DFT results

Task: estimate the DFT (PBEsol) result for NbRh2Pt (space group P4/mmm).
Answer: cell volume 58.30 Å³ and number of atoms in the cell 4

Task: estimate the PBE+U result for AgCu2FeF7 (space group C2/c).
Answer: cell volume (Z = 4) 588.7 Å³

Task: estimate the DFT (r2SCAN) result for Ca₃O₄Zn (space group Cmmm, no. 65).
Answer: cell volume 205.1 Å³ and number of atoms in the cell 16

Task: estimate the DFT (r2SCAN) result for defect chalcopyrite HgAl2Se4 (space group I-4).
Answer: cell volume (14 atoms) 365.3 Å³ and volume per atom 26.09 Å³

Task: estimate the DFT (PBE) result for Ge₅P₈Si (space group Pm, no. 6).
Answer: cell volume 325.8 Å³ and number of formula units Z 1

Task: estimate the EAM (force field) result for NiPd₄Pt (space group P1, no. 1).
Answer: cell volume (6 atoms) 85.27 Å³ and volume per atom 14.21 Å³

Task: estimate the DFT (PBEsol) result for AuCuSn₂ (space group P3̄m1, no. 164).
Answer: cell volume 81.31 Å³ and number of formula units Z 1

Q: What does DFT (r2SCAN) give for Mo₂Ni₃P (space group P6₃/mmc, no. 194)?
A: The cell volume is 141.8 Å³, the number of atoms in the cell is 12 and the volume per atom is 11.82 Å³.